{"compound": "Na2AgSb", "space_group": "No. 63", "method": "HSE06 + SOC", "S_undoped(600 K) [uV/K]": -211, "S_undoped(900 K) [uV/K]": -215}
{"compound": "Nb3TeCl7", "space_group": "P-3m1", "method": "r2SCAN + SOC", "remark": "The undoped crystal's own electrons and holes change the coefficient by 10 μV/K or more up to 10¹⁸ per cm³ at 600 K and up to 10²⁰ at 900 K, and the second set's often at heavier doping and lower temperature too. Those values, of which some even have their sign reversed, hang on the gap, and on giving electrons and holes the same relaxation time. r2SCAN usually makes a gap too narrow. HSE06 gives these bands a gap of 1.57 eV; The holes are so heavy that they may hop rather than move in bands, which the calculation assumes", "S_undoped(900 K) [uV/K]": -157}
{"compound": "Ba3Mg2Cu2P4", "space_group": "No. 164", "method": "r2SCAN + SOC", "remark": "The undoped crystal's own electrons and holes change the coefficient by 10 μV/K or more up to 10¹⁸ per cm³ at 300 K, up to 10¹⁹ at 600 K and up to 10²⁰ at 900 K, and the second set's often at heavier doping and lower temperature too. Those values hang on the gap, and on giving electrons and holes the same relaxation time. r2SCAN usually makes a gap too narrow. HSE06 gives these bands a gap of 0.72 eV", "intrinsic a-axis thermopower at 300 K [uV/K]": 129, "intrinsic a-axis thermopower at 600 K [uV/K]": 78, "intrinsic a-axis thermopower at 900 K [uV/K]": 53, "undoped c-axis Seebeck coefficient at 300 K [uV/K]": -488, "undoped c-axis Seebeck coefficient at 600 K [uV/K]": -331}
{"compound": "Ca5Ga2As6", "space_group": "No. 55", "method": "HSE06 + SOC", "intrinsic a-axis thermopower at 600 K [uV/K]": -495, "intrinsic a-axis thermopower at 900 K [uV/K]": -332, "Seebeck tensor component S_bb at 600 K without doping [uV/K]": -506, "Seebeck tensor component S_bb at 900 K without doping [uV/K]": -384, "undoped c-axis Seebeck coefficient at 900 K [uV/K]": 42}
{"compound": "AgSnAsTe3", "space_group": "No. 11", "method": "r2SCAN + SOC", "remark": "The undoped crystal's own electrons and holes change the coefficient by 10 μV/K or more up to 10¹⁹ per cm³ at 600 K and up to 10²⁰ at 900 K, and the second set's often at heavier doping and lower temperature too. Those values, of which some even have their sign reversed, hang on the gap, and on giving electrons and holes the same relaxation time. r2SCAN usually makes a gap too narrow. HSE06 gives these bands a gap of 0.54 eV", "thermopower S at 300 K (undoped, direction of third-highest electrical conductivity) [uV/K]": -301, "thermopower S at 600 K (undoped, direction of third-highest electrical conductivity) [uV/K]": -232, "thermopower S at 900 K (undoped, direction of third-highest electrical conductivity) [uV/K]": -192}
{"compound": "h-tungsten trioxide", "space_group": "No. 193", "method": "r2SCAN + SOC", "S_undoped(900 K) [uV/K]": -536}
{"compound": "La4O4Se2S", "space_group": "No. 38", "method": "r2SCAN + SOC", "S_undoped(900 K) [uV/K]": -584}
{"compound": "Ca4Bi2O", "space_group": "No. 139", "method": "r2SCAN + SOC", "remark": "The undoped crystal's own electrons and holes change the coefficient by 10 μV/K or more up to 10¹⁸ per cm³ at 900 K, and the second set's often at heavier doping and lower temperature too. Those values hang on the gap, and on giving electrons and holes the same relaxation time. r2SCAN usually makes a gap too narrow. HSE06 gives these bands a gap of 0.87 eV", "intrinsic a-axis thermopower at 300 K [uV/K]": -161, "intrinsic a-axis thermopower at 600 K [uV/K]": -69, "intrinsic a-axis thermopower at 900 K [uV/K]": -40, "undoped c-axis Seebeck coefficient at 300 K [uV/K]": 566, "undoped c-axis Seebeck coefficient at 600 K [uV/K]": 355, "undoped c-axis Seebeck coefficient at 900 K [uV/K]": 267}
{"compound": "Cu2CdO4", "space_group": "No. 88", "method": "r2SCAN + SOC", "remark": "The undoped crystal's own electrons and holes change the coefficient by 10 μV/K or more up to 10¹⁹ per cm³ at 600 K and up to 10²⁰ at 900 K, and the second set's often at heavier doping and lower temperature too. Those values, of which some even have their sign reversed, hang on the gap, and on giving electrons and holes the same relaxation time. r2SCAN usually makes a gap too narrow. HSE06 gives these bands a gap of 1.76 eV", "intrinsic a-axis thermopower at 300 K [uV/K]": -616, "intrinsic a-axis thermopower at 600 K [uV/K]": -394, "intrinsic a-axis thermopower at 900 K [uV/K]": -307, "undoped c-axis Seebeck coefficient at 300 K [uV/K]": 494, "undoped c-axis Seebeck coefficient at 600 K [uV/K]": 108, "undoped c-axis Seebeck coefficient at 900 K [uV/K]": -39}
{"compound": "Th3P4-type Th3Sb4", "method": "HSE06 + SOC", "S_undoped(300 K) [uV/K]": 28, "S_undoped(600 K) [uV/K]": 19, "S_undoped(900 K) [uV/K]": 14}
{"compound": "W3MoSe4S4", "space_group": "No. 187", "method": "r2SCAN + SOC", "remark": "The undoped crystal's own electrons and holes change the coefficient by 10 μV/K or more up to 10¹⁹ per cm³ at 900 K, and the second set's often at heavier doping and lower temperature too. Those values hang on the gap, and on giving electrons and holes the same relaxation time. r2SCAN usually makes a gap too narrow. HSE06 gives these bands a gap of 0.95 eV", "S_undoped(600 K) [uV/K]": -197, "S_undoped(900 K) [uV/K]": -159}
{"compound": "Ag3InGa2Se6", "space_group": "No. 82", "method": "r2SCAN + SOC", "remark": "The undoped crystal's own electrons and holes change the coefficient by 10 μV/K or more up to 10¹⁹ per cm³ at 900 K, and the second set's often at heavier doping and lower temperature too. Those values, of which some even have their sign reversed, hang on the gap, and on giving electrons and holes the same relaxation time. r2SCAN usually makes a gap too narrow. HSE06 gives these bands a gap of 1.21 eV", "intrinsic a-axis thermopower at 600 K [uV/K]": -462, "intrinsic a-axis thermopower at 900 K [uV/K]": -321, "undoped c-axis Seebeck coefficient at 600 K [uV/K]": -457, "undoped c-axis Seebeck coefficient at 900 K [uV/K]": -337}
{"compound": "Ba2Ca2BiAsO", "space_group": "I4mm", "method": "r2SCAN + SOC", "remark": "The undoped crystal's own electrons and holes change the coefficient by 10 μV/K or more up to 10¹⁹ per cm³ at 600 K and up to 10¹⁹ at 900 K, and the second set's often at heavier doping and lower temperature too. Those values hang on the gap, and on giving electrons and holes the same relaxation time. r2SCAN usually makes a gap too narrow. HSE06 gives these bands a gap of 0.39 eV", "intrinsic a-axis thermopower at 900 K [uV/K]": -2, "undoped c-axis Seebeck coefficient at 300 K [uV/K]": -300, "undoped c-axis Seebeck coefficient at 600 K [uV/K]": -259, "undoped c-axis Seebeck coefficient at 900 K [uV/K]": -212}
{"compound": "KZnAs", "space_group": "No. 194", "method": "HSE06 + SOC", "intrinsic a-axis thermopower at 600 K [uV/K]": -409, "intrinsic a-axis thermopower at 900 K [uV/K]": -277, "undoped c-axis Seebeck coefficient at 600 K [uV/K]": -987, "undoped c-axis Seebeck coefficient at 900 K [uV/K]": -714}
{"compound": "La2ZnPdO6", "space_group": "No. 14", "method": "r2SCAN + SOC", "Seebeck coefficient along the most conductive principal axis at 900 K without doping [uV/K]": -678, "900 K undoped thermopower along the axis of second-highest σ [uV/K]": -727, "thermopower S at 900 K (undoped, direction of third-highest electrical conductivity) [uV/K]": -699}
{"compound": "LiAs (lithium monoarsenide)", "space_group": "No. 14", "method": "r2SCAN + SOC", "remark": "The undoped crystal's own electrons and holes change the coefficient by 10 μV/K or more up to 10¹⁹ per cm³ at 900 K, and the second set's often at heavier doping and lower temperature too. Those values hang on the gap, and on giving electrons and holes the same relaxation time. r2SCAN usually makes a gap too narrow. HSE06 gives these bands a gap of 0.98 eV", "600 K undoped thermopower along the axis of second-highest σ [uV/K]": 213, "900 K undoped thermopower along the axis of second-highest σ [uV/K]": 213, "thermopower S at 600 K (undoped, direction of third-highest electrical conductivity) [uV/K]": -119, "thermopower S at 900 K (undoped, direction of third-highest electrical conductivity) [uV/K]": -102}